First-principles data

[MACE-MPA-0 (machine-learned potential)] rhombohedral BiFeO3, -0.5% strain applied along the [0001] axis (remark: without LO-TO splitting): highest zone-center phonon = 553 cm⁻¹; vs lab value: unstrained BiFeO3 (R3c): highest zone-centre phonon = 598.84 cm⁻¹ (E mode, highest Raman-active mode)
[PET-MAD-S 1.6 (machine-learned potential)] Al5B2P2Sb5 (R3m) (remark: without LO-TO splitting): highest zone-center phonon = 627 cm⁻¹